Simulation summary

La₂O₁₂W₃ in #15, electrons as charge carriers by HSE06+SOC -> highest power factor over relaxation time (300 K) 4.7 ×10¹⁰ W/(m K² s), highest power factor over relaxation time (600 K) 7.6 ×10¹⁰ W/(m K² s), highest power factor over relaxation time (900 K) 8.2 ×10¹⁰ W/(m K² s)
Cu2In2Te3S in C2, holes by r2SCAN+SOC (remark: The undoped crystal's own electrons and holes change the coefficient by 10 μV/K or more up to 10¹⁸ per cm³ at 600 K and up to 10¹⁹ at 900 K, and the second set's often at heavier doping and lower temperature too. Those values, of which some even have their sign reversed, hang on the gap, and on giving electrons and holes the same relaxation time. r2SCAN usually makes a gap too narrow. HSE06 gives these bands a gap of 0.85 eV) -> highest power factor over relaxation time (300 K) 6.8 ×10¹⁰ W/(m K² s), highest power factor over relaxation time (600 K) 25 ×10¹⁰ W/(m K² s), highest power factor over relaxation time (900 K) 46 ×10¹⁰ W/(m K² s)
BeSiAsP in I212121, electrons by HSE06+SOC -> highest power factor over relaxation time (300 K) 6.2 ×10¹⁰ W/(m K² s), highest power factor over relaxation time (600 K) 23 ×10¹⁰ W/(m K² s), highest power factor over relaxation time (900 K) 47 ×10¹⁰ W/(m K² s)
Ag₂Bi₂O₂SSe in #99, electrons as charge carriers by r2SCAN+SOC (remark: The undoped crystal's own electrons and holes change the coefficient by 10 μV/K or more up to 10¹⁸ per cm³ at 600 K and up to 10¹⁹ at 900 K, and the second set's often at heavier doping and lower temperature too. Those values hang on the gap, and on giving electrons and holes the same relaxation time. r2SCAN usually makes a gap too narrow. HSE06 gives these bands a gap of 0.92 eV) -> highest power factor over relaxation time (300 K) 2.4 ×10¹⁰ W/(m K² s), highest power factor over relaxation time (600 K) 7.5 ×10¹⁰ W/(m K² s), highest power factor over relaxation time (900 K) 15 ×10¹⁰ W/(m K² s)
ErO₈P₂Rb₃ in #164, p-type transport by r2SCAN+SOC (remark: The holes are so heavy that they may hop rather than move in bands, which the calculation assumes) -> highest power factor over relaxation time (300 K) 20 ×10¹⁰ W/(m K² s), highest power factor over relaxation time (600 K) 22 ×10¹⁰ W/(m K² s), highest power factor over relaxation time (900 K) 21 ×10¹⁰ W/(m K² s)
As₂BaO₈Ti in #12, electrons as charge carriers by r2SCAN+SOC -> highest power factor over relaxation time (300 K) 7.2 ×10¹⁰ W/(m K² s), highest power factor over relaxation time (600 K) 13 ×10¹⁰ W/(m K² s), highest power factor over relaxation time (900 K) 18 ×10¹⁰ W/(m K² s)
Al₂CaO₆Ti in #15, electrons as charge carriers by HSE06+SOC (remark: The electrons are so heavy that they may hop rather than move in bands, which the calculation assumes) -> highest power factor over relaxation time (300 K) 4.1 ×10¹⁰ W/(m K² s), highest power factor over relaxation time (600 K) 3.8 ×10¹⁰ W/(m K² s), highest power factor over relaxation time (900 K) 3.3 ×10¹⁰ W/(m K² s)
AlCdCl₄ in #2, p-type transport by r2SCAN+SOC (remark: The holes are so heavy that they may hop rather than move in bands, which the calculation assumes) -> highest power factor over relaxation time (300 K) 9.7 ×10¹⁰ W/(m K² s), highest power factor over relaxation time (600 K) 11 ×10¹⁰ W/(m K² s), highest power factor over relaxation time (900 K) 10 ×10¹⁰ W/(m K² s)
hexagonal Y2O2S in P-3m1, holes by HSE06+SOC -> highest power factor over relaxation time (300 K) 13 ×10¹⁰ W/(m K² s), highest power factor over relaxation time (600 K) 30 ×10¹⁰ W/(m K² s), highest power factor over relaxation time (900 K) 45 ×10¹⁰ W/(m K² s)
AlLa₃MgO₈Sr in #38, electrons as charge carriers by r2SCAN+SOC -> highest power factor over relaxation time (300 K) 3.3 ×10¹⁰ W/(m K² s), highest power factor over relaxation time (600 K) 9.0 ×10¹⁰ W/(m K² s), highest power factor over relaxation time (900 K) 16 ×10¹⁰ W/(m K² s)
BiO₁₁Sr₂V₃ in #2, p-type transport by r2SCAN+SOC (remark: The holes are so heavy that they may hop rather than move in bands, which the calculation assumes) -> highest power factor over relaxation time (300 K) 3.9 ×10¹⁰ W/(m K² s), highest power factor over relaxation time (600 K) 4.0 ×10¹⁰ W/(m K² s), highest power factor over relaxation time (900 K) 3.7 ×10¹⁰ W/(m K² s)
Ca₂FN in #227, electrons as charge carriers by r2SCAN+SOC -> highest power factor over relaxation time (with a coefficient of at least 100 microvolt per K, 600 K) 7.7 ×10¹⁰ W/(m K² s), highest power factor over relaxation time (with a coefficient of at least 100 microvolt per K, 900 K) 20 ×10¹⁰ W/(m K² s)
CuGeSc in #189, electrons as charge carriers by HSE06+SOC -> highest power factor over relaxation time (300 K) 1.6 ×10¹⁰ W/(m K² s), highest power factor over relaxation time (600 K) 3.1 ×10¹⁰ W/(m K² s), highest power factor over relaxation time (900 K) 3.1 ×10¹⁰ W/(m K² s)
RbNdO2 in R-3m, electrons by hybrid DFT (HSE06) -> highest power factor over relaxation time (300 K) 11 ×10¹⁰ W/(m K² s), highest power factor over relaxation time (600 K) 30 ×10¹⁰ W/(m K² s), highest power factor over relaxation time (900 K) 58 ×10¹⁰ W/(m K² s)
Ag₂AlGaTe₄ in #82, electrons as charge carriers by r2SCAN+SOC -> highest power factor over relaxation time (300 K) 4.3 ×10¹⁰ W/(m K² s), highest power factor over relaxation time (600 K) 14 ×10¹⁰ W/(m K² s), highest power factor over relaxation time (900 K) 25 ×10¹⁰ W/(m K² s)
Bi2Se3 in P21/m, electrons by r2SCAN+SOC (remark: The undoped crystal's own electrons and holes change the coefficient by 10 μV/K or more up to 10¹⁸ per cm³ at 600 K and up to 10¹⁹ at 900 K, and the second set's often at heavier doping and lower temperature too. Those values hang on the gap, and on giving electrons and holes the same relaxation time. r2SCAN usually makes a gap too narrow. HSE06 gives these bands a gap of 0.62 eV) -> highest power factor over relaxation time (300 K) 7.4 ×10¹⁰ W/(m K² s), highest power factor over relaxation time (600 K) 15 ×10¹⁰ W/(m K² s), highest power factor over relaxation time (900 K) 20 ×10¹⁰ W/(m K² s)
OSZr in #198, p-type transport by r2SCAN+SOC -> highest power factor over relaxation time (300 K) 9.3 ×10¹⁰ W/(m K² s), highest power factor over relaxation time (600 K) 28 ×10¹⁰ W/(m K² s), highest power factor over relaxation time (900 K) 44 ×10¹⁰ W/(m K² s)
STe in #1, p-type transport by r2SCAN+SOC (remark: The undoped crystal's own electrons and holes change the coefficient by 10 μV/K or more up to 10¹⁸ per cm³ at 900 K, and the second set's often at heavier doping and lower temperature too. Those values hang on the gap, and on giving electrons and holes the same relaxation time. r2SCAN usually makes a gap too narrow. HSE06 gives these bands a gap of 1.33 eV) -> highest power factor over relaxation time (300 K) 21 ×10¹⁰ W/(m K² s), highest power factor over relaxation time (600 K) 49 ×10¹⁰ W/(m K² s), highest power factor over relaxation time (900 K) 70 ×10¹⁰ W/(m K² s)
GaInS₃ in #36, electrons as charge carriers by HSE06+SOC -> highest power factor over relaxation time (with a coefficient of at least 100 microvolt per K, 300 K) 1.9 ×10¹⁰ W/(m K² s), highest power factor over relaxation time (with a coefficient of at least 100 microvolt per K, 600 K) 5.0 ×10¹⁰ W/(m K² s)
AuLuSi in #187, electrons as charge carriers by HSE06+SOC -> highest power factor over relaxation time (300 K) 3.1 ×10¹⁰ W/(m K² s), highest power factor over relaxation time (600 K) 9.9 ×10¹⁰ W/(m K² s), highest power factor over relaxation time (900 K) 15 ×10¹⁰ W/(m K² s)
AgAl₄GaS₈ in #111, p-type transport by r2SCAN+SOC -> highest power factor over relaxation time (300 K) 16 ×10¹⁰ W/(m K² s), highest power factor over relaxation time (600 K) 31 ×10¹⁰ W/(m K² s), highest power factor over relaxation time (900 K) 42 ×10¹⁰ W/(m K² s)
Sr3Hf2TiO9 in P-3m1, electrons by HSE06+SOC -> highest power factor over relaxation time (300 K) 18 ×10¹⁰ W/(m K² s), highest power factor over relaxation time (600 K) 51 ×10¹⁰ W/(m K² s), highest power factor over relaxation time (900 K) 76 ×10¹⁰ W/(m K² s)
Ca2Zr3O8 in C2/m, electrons by HSE06+SOC -> highest power factor over relaxation time (300 K) 5.5 ×10¹⁰ W/(m K² s), highest power factor over relaxation time (600 K) 17 ×10¹⁰ W/(m K² s), highest power factor over relaxation time (900 K) 30 ×10¹⁰ W/(m K² s)
Au₃CsSe₂ in #164, electrons as charge carriers by HSE06+SOC -> highest power factor over relaxation time (300 K) 13 ×10¹⁰ W/(m K² s), highest power factor over relaxation time (600 K) 41 ×10¹⁰ W/(m K² s), highest power factor over relaxation time (900 K) 68 ×10¹⁰ W/(m K² s)